Computed values

formula  symmetry  method  remark  E_mix (ref. YAl and ScAl, both Pm-3m) [meV per atom]
tetragonal YScAl2  P4/mmm  LDA  doubtful: it includes the strain energy of another functional's geometry  37.48